Simulation summary

DFT-r2SCAN gives Ga3La2Pd (Fmmm, orthorhombic) an E_f of -0.82 eV/atom.